DFT results

1. orthorhombic LiHf2N3 in Cmcm: r2SCAN meta-GGA hole eff. mass (c direction) 0.21 m_e, effective hole mass parallel to b 0.34 m_e, m*h,a 23 m_e
2. zinc blende gallium bismuthide: r²SCAN+rVV10 enthalpy of formation 0.01 eV per atom
3. tetragonal La2Ni2O5 in P42/m: r²SCAN+U high-frequency dielectric constant ε∞ 5.59, phonon contribution to the static permittivity 9.89, refractive index (RI) 2.36, birefringence magnitude 0.250, sub-bandgap reflectance 0.165, electronic polarisability 17.1 Å³ per formula unit
4. AgOF2 in C2: r²SCAN+rVV10 vibrational contribution to the free energy at 50 K 47 meV atom⁻¹, vibrational contribution to the free energy at 100 K 42 meV atom⁻¹, vibrational contribution to the free energy at 200 K 23 meV atom⁻¹, vibrational contribution to the free energy at 298 K -6 meV atom⁻¹, vibrational contribution to the free energy at 600 K -135 meV atom⁻¹, vibrational contribution to the free energy at 1000 K -363 meV atom⁻¹
5. Rb2SnSbH in P21/m: r²SCAN+rVV10 Rb phonon band center 68 1/cm, Sn phonon band center 97 1/cm, Sb phonon band center 90 1/cm, H phonon band center 853 1/cm
6. orthorhombic LaPtGaSi in Cmcm: rev-vdW-DF2 enthalpy of formation -0.97 eV per atom
7. monoclinic Bi2CuRuO6 in P21/c: r²SCAN+U enthalpy of formation -1.18 eV per atom
8. La3Ag3Bi4 in I-43d: r²SCAN+rVV10 hull distance 38 meV atom⁻¹, E_coh 4.00 eV per atom, mass per unit volume 9.44 g/cm^3, formation energy per atom including spin-orbit coupling -0.739 eV per atom
9. rhombohedral LaPdAgIn in R3m: r2SCAN meta-GGA La-5d N(EF) per eV per La atom 1.38, La-4f N(EF) per eV per La atom 0.12, Pd-4d N(EF) per eV per Pd atom 0.41, Ag-4d N(EF) per eV per Ag atom 0.092, In-5s N(EF) per eV per In atom 0.031, In-5p N(EF) per eV per In atom 1.37
10. monoclinic Ag3IF3 in C2/m: r2SCAN meta-GGA ħω_p (intraband, unscreened) 2.11 eV, minimum unscreened plasma energy over polarizations 0.29 eV, lowest plasmon excitation energy 2.27 eV, optical transparency window width ΔE above the plasmon 1.10 eV, solar absorptance of an opaque sample 70 %, T_vis of a 10 nm film 84 %
11. orthorhombic Y3Mg2Pd2CuAl in Amm2: r2SCAN meta-GGA ħω_p (intraband, unscreened) 3.65 eV, minimum unscreened plasma energy over polarizations 2.46 eV, lowest plasmon excitation energy 12.46 eV, localized surface plasmon resonance quality factor −ε1/ε2 at 633 nm 0.33, solar absorptance of an opaque sample 37 %, T_vis of a 10 nm film 29 %
12. rhombohedral PoSe2 in R-3m, uniaxial [1-100] strain of +3%: HSE06 hybrid DFT calculated lowest direct bandgap 0.702 eV
13. monoclinic C10H16N6O6 in P21/c: r²SCAN+rVV10 mean atomic volume 8.6 Å3/atom
14. tetragonal indium tellurate (In2TeO6) in P42/mnm: r2SCAN meta-GGA n-type DOS effective mass 0.23 m_e, effective conduction band density of states (300 K) 2.8e+18 per cm³, energy separation to the next conduction band 2.40 eV, mh 2.1 m_e, mh* (DOS) 1.9 m_e, effective density of states in the valence band at room temperature 6.7e+19 per cm³
15. tetragonal CaCu4P2 in P42/mnm, (211) face, outermost layer Cu, subsurface CuP: r2SCAN meta-GGA mean in-plane tensile surface stress 1.1 N/m
16. tetragonal TiIrAuZn in P4mm: r2SCAN meta-GGA Vzz(Ti) 0.94 ×10²¹ V/m², asymmetry parameter of the electric field gradient at Ti 0.00, Ti quadrupolar coupling magnitude 5.60 MHz, position of the highest-frequency peak in the titanium NQR spectrum 1.20 MHz, Vzz(Zn) 0.48 ×10²¹ V/m², asymmetry parameter of the electric field gradient at Zn 0.00
17. Zr5Ga3O in P63/mcm: r2SCAN meta-GGA ρ(300 K) 140.0 μΩ·cm
18. AmVS3 in Pnma: r2SCAN meta-GGA absolute local spin moment on Am including SOC 5.88 μB, absolute local spin moment on V including SOC 1.59 μB, total spin moment M_spin with spin–orbit coupling (SOC) 7.85 μB per formula unit
19. artroeite (PbAl(OH)2F3): r²SCAN+rVV10 (remark: without LO-TO splitting) highest-frequency Γ mode without LO–TO splitting 3497 1/cm
20. orthorhombic RhPdAg4 in Pmmm: HSE06 hybrid DFT min. optical phonon freq. at Γ (imag. as negative) 51.30 1/cm
21. rhombohedral Ba2CaZn3O3S3 in R3: optPBE-vdW mean atomic volume 20.5 Å3/atom
22. monoclinic hafnium oxide in P21/c, Zr_Hf-Si_Hf pair: HSE06 hybrid DFT (remark: shallow levels aren't counted) q_max (most positive stable charge) 1 e
23. orthorhombic Ti5Ge4 in Pnma, at T = 600 K: r2SCAN meta-GGA (remark: metallic, and in good metals electrons carry most of the heat; by PBEsol, their part is 6.9 W/(m K) at 300 K; the lattice part leaves out scattering by electrons, so may be too high) lattice thermal conductivity 2.8 W/m·K, isotopically pure lattice thermal conductivity 2.8 W/m·K, lattice thermal conductivity at a grain size of 100 nm 2.3 W/m·K, phonon thermal diffusivity Dph 1.1 mm²/s, isochoric volumetric heat capacity 2.53 MJ/(m³ K), heat-capacity-weighted anharmonic linewidth (% of frequency) 1.3
24. tetragonal ordered Cs0.25K0.75H in I4/mmm: r2SCAN meta-GGA mean atomic volume 25.5 Å3/atom